1. Ba8PdPt4 (space group Cm): DFT-r2SCAN E_hull 33 meV/atom, E_coh per atom 4.01 eV/atom, total density of states (TDOS) at E_F 0.52 per eV per atom, bare Sommerfeld coefficient 15.9 mJ/(mol K²), mass per unit volume 6.62 g/cm^3, formation energy per atom including spin-orbit coupling -0.652 eV/atom
2. Yb2Co2SiC (space group Immm): DFT-r2SCAN E_hull 0.0 meV/atom, E_coh per atom 4.75 eV/atom, total density of states (TDOS) at E_F 1.28 per eV per atom, bare Sommerfeld coefficient 18.06 mJ/(mol K²), mass per unit volume 8.60 g/cm^3, formation energy per atom including spin-orbit coupling -0.470 eV/atom
3. Hf2CoCu3Al2 (space group P3m1): DFT-r2SCAN E_hull 47 meV/atom, E_coh per atom 4.91 eV/atom, total density of states (TDOS) at E_F 0.45 per eV per atom, bare Sommerfeld coefficient 8.48 mJ/(mol K²), mass per unit volume 9.25 g/cm^3, formation energy per atom including spin-orbit coupling -0.373 eV/atom
4. Sc2Zn15In2 (space group R-3m): DFT-r2SCAN E_hull 38 meV/atom, E_coh per atom 2.01 eV/atom, total density of states (TDOS) at E_F 0.23 per eV per atom, bare Sommerfeld coefficient 10.3 mJ/(mol K²), mass per unit volume 7.15 g/cm^3
5. Y5RuAu4 (space group P4/mmm): DFT-r2SCAN E_hull 33 meV/atom, E_coh per atom 4.87 eV/atom, total density of states (TDOS) at E_F 0.57 per eV per atom, bare Sommerfeld coefficient 13.5 mJ/(mol K²), mass per unit volume 9.92 g/cm^3, formation energy per atom including spin-orbit coupling -0.832 eV/atom
6. ErCoGe2 (space group Cmcm): DFT-r2SCAN E_hull 25 meV/atom, total density of states (TDOS) at E_F 0.41 per eV per atom, bare Sommerfeld coefficient 3.84 mJ/(mol K²), mass per unit volume 8.99 g/cm^3
7. Sc3Si (space group P42/n): DFT-r2SCAN E_hull 36 meV/atom, E_coh per atom 4.69 eV/atom, total density of states (TDOS) at E_F 0.94 per eV per atom, bare Sommerfeld coefficient 8.88 mJ/(mol K²), mass per unit volume 3.14 g/cm^3
8. La4IrPd (space group C2/c): DFT-r2SCAN E_hull 58 meV/atom, E_coh per atom 5.07 eV/atom, total density of states (TDOS) at E_F 1.05 per eV per atom, bare Sommerfeld coefficient 14.76 mJ/(mol K²), mass per unit volume 7.38 g/cm^3, formation energy per atom including spin-orbit coupling -0.573 eV/atom
9. Cu6NbO8 (space group I422): DFT-r2SCAN E_hull 122 meV/atom, E_coh per atom 4.62 eV/atom, total density of states (TDOS) at E_F 0.32 per eV per atom, bare Sommerfeld coefficient 11.4 mJ/(mol K²), mass per unit volume 5.25 g/cm^3
10. ScAu2Al2 (space group I4/mmm): DFT-r2SCAN E_hull 80 meV/atom, E_coh per atom 4.23 eV/atom, total density of states (TDOS) at E_F 0.56 per eV per atom, bare Sommerfeld coefficient 6.60 mJ/(mol K²), mass per unit volume 8.87 g/cm^3, formation energy per atom including spin-orbit coupling -0.660 eV/atom
11. BaPdGa6 (space group P4/mmm): DFT-r2SCAN E_hull 0.0 meV/atom, E_coh per atom 3.40 eV/atom, total density of states (TDOS) at E_F 0.29 per eV per atom, bare Sommerfeld coefficient 5.44 mJ/(mol K²), mass per unit volume 6.80 g/cm^3
12. Zr5VAu2 (space group P-4m2): DFT-r2SCAN E_hull 31 meV/atom, E_coh per atom 5.32 eV/atom, total density of states (TDOS) at E_F 0.57 per eV per atom, bare Sommerfeld coefficient 10.72 mJ/(mol K²), mass per unit volume 9.35 g/cm^3, formation energy per atom including spin-orbit coupling -0.356 eV/atom
13. Ni3Ir2Zn2 (space group C2/m): DFT-r2SCAN E_hull 69 meV/atom, E_coh per atom 4.54 eV/atom, total density of states (TDOS) at E_F 0.76 per eV per atom, bare Sommerfeld coefficient 12.46 mJ/(mol K²), mass per unit volume 13.2 g/cm^3, formation energy per atom including spin-orbit coupling -0.092 eV/atom
14. SrIr3Si2 (space group Imma): DFT-r2SCAN E_hull 0.0 meV/atom, E_coh per atom 6.26 eV/atom, total density of states (TDOS) at E_F 0.29 per eV per atom, bare Sommerfeld coefficient 4.08 mJ/(mol K²), mass per unit volume 12 g/cm^3, formation energy per atom including spin-orbit coupling -0.816 eV/atom
15. MgGa6Sn (space group P4/mmm): DFT-r2SCAN E_hull 154 meV/atom, E_coh per atom 2.66 eV/atom, total density of states (TDOS) at E_F 0.37 per eV per atom, bare Sommerfeld coefficient 6.88 mJ/(mol K²), mass per unit volume 6.06 g/cm^3, formation energy per atom including spin-orbit coupling 0.095 eV/atom
16. MnNi2RhN (space group P4/mmm): DFT-r2SCAN E_hull 89 meV/atom, E_coh per atom 4.70 eV/atom, total density of states (TDOS) at E_F 0.69 per eV per atom, bare Sommerfeld coefficient 8.15 mJ/(mol K²), mass per unit volume 8.71 g/cm^3
17. MgIrPdGa (space group Pmmm): DFT-r2SCAN E_hull 0.0 meV/atom, E_coh per atom 4.57 eV/atom, total density of states (TDOS) at E_F 0.28 per eV per atom, bare Sommerfeld coefficient 2.64 mJ/(mol K²), mass per unit volume 11.32 g/cm^3, formation energy per atom including spin-orbit coupling -0.608 eV/atom
18. Y3GaC (space group Pm-3m): DFT-r2SCAN E_hull 8 meV/atom, E_coh per atom 5.17 eV/atom, total density of states (TDOS) at E_F 0.07 per eV per atom, bare Sommerfeld coefficient 0.85 mJ/(mol K²), mass per unit volume 5.06 g/cm^3
19. Cr2MnFeAl2 (space group P4mm): DFT-r2SCAN E_hull 133 meV/atom, E_coh per atom 3.75 eV/atom, total density of states (TDOS) at E_F 0.44 per eV per atom, bare Sommerfeld coefficient 6.18 mJ/(mol K²), mass per unit volume 5.44 g/cm^3
20. NiAu2Zn (space group P4/mmm): DFT-r2SCAN E_hull 21 meV/atom, E_coh per atom 3.36 eV/atom, total density of states (TDOS) at E_F 0.26 per eV per atom, bare Sommerfeld coefficient 2.44 mJ/(mol K²), mass per unit volume 14.67 g/cm^3, formation energy per atom including spin-orbit coupling -0.140 eV/atom
21. Ni5CuGe2 (space group Pbam): DFT-r2SCAN E_hull 19 meV/atom, E_coh per atom 4.57 eV/atom, total density of states (TDOS) at E_F 0.42 per eV per atom, bare Sommerfeld coefficient 7.92 mJ/(mol K²), mass per unit volume 9.31 g/cm^3
22. VFeRhGa (space group F-43m): DFT-r2SCAN E_hull 51 meV/atom, E_coh per atom 4.79 eV/atom, total density of states (TDOS) at E_F 0.37 per eV per atom, bare Sommerfeld coefficient 3.44 mJ/(mol K²), mass per unit volume 8.95 g/cm^3
23. Zn2Ga3Al4 (space group C2/m): DFT-r2SCAN E_hull 80 meV/atom, E_coh per atom 2.79 eV/atom, total density of states (TDOS) at E_F 0.34 per eV per atom, bare Sommerfeld coefficient 7.29 mJ/(mol K²), mass per unit volume 5.16 g/cm^3
24. CaEu2Al2Ge4 (space group C2/m): DFT-r2SCAN E_hull 16 meV/atom, E_coh per atom 3.86 eV/atom, total density of states (TDOS) at E_F 0.15 per eV per atom, bare Sommerfeld coefficient 3.24 mJ/(mol K²), mass per unit volume 5.59 g/cm^3
25. Ba2Cu5Zn5 (space group Pmmm): DFT-r2SCAN E_hull 86 meV/atom, E_coh per atom 2.65 eV/atom, total density of states (TDOS) at E_F 0.47 per eV per atom, bare Sommerfeld coefficient 13.2 mJ/(mol K²), mass per unit volume 6.98 g/cm^3
26. C15 HfFe2: DFT-r2SCAN E_hull 0.0 meV/atom, E_coh per atom 5.49 eV/atom, total density of states (TDOS) at E_F 0.47 per eV per atom, bare Sommerfeld coefficient 3.33 mJ/(mol K²), mass per unit volume 11.09 g/cm^3, formation energy per atom including spin-orbit coupling -0.261 eV/atom
27. K3Fe2Cl8 (space group P-1): r2SCAN+U+rVV10 E_hull 45 meV/atom, total density of states (TDOS) at E_F 0.74 per eV per atom, bare Sommerfeld coefficient 22.6 mJ/(mol K²), mass per unit volume 2.34 g/cm^3
28. Co4Si5 (space group P21/m): DFT-r2SCAN E_hull 90 meV/atom, E_coh per atom 5.06 eV/atom, total density of states (TDOS) at E_F 0.19 per eV per atom, bare Sommerfeld coefficient 4.14 mJ/(mol K²), mass per unit volume 5.85 g/cm^3
29. GaSn2Ge (space group I-42d): DFT-r2SCAN E_hull 97 meV/atom, E_coh per atom 3.21 eV/atom, total density of states (TDOS) at E_F 0.51 per eV per atom, bare Sommerfeld coefficient 4.84 mJ/(mol K²), mass per unit volume 5.44 g/cm^3, formation energy per atom including spin-orbit coupling 0.095 eV/atom
30. TiTaN (space group P4/mmm): DFT-r2SCAN E_hull 91 meV/atom, E_coh per atom 7.03 eV/atom, total density of states (TDOS) at E_F 0.33 per eV per atom, bare Sommerfeld coefficient 2.31 mJ/(mol K²), mass per unit volume 10.63 g/cm^3, formation energy per atom including spin-orbit coupling -1.218 eV/atom
31. Y3Co (space group Pnma): DFT-r2SCAN E_hull 28 meV/atom, E_coh per atom 4.30 eV/atom, total density of states (TDOS) at E_F 0.98 per eV per atom, bare Sommerfeld coefficient 9.24 mJ/(mol K²), mass per unit volume 5.12 g/cm^3
32. Rb12NpO7 (space group R-3): r2SCAN+rVV10 E_hull 24 meV/atom, E_coh per atom 3.26 eV/atom, total density of states (TDOS) at E_F 0.09 per eV per atom, bare Sommerfeld coefficient 4.4 mJ/(mol K²), mass per unit volume 2.89 g/cm^3, formation energy per atom including spin-orbit coupling -1.529 eV/atom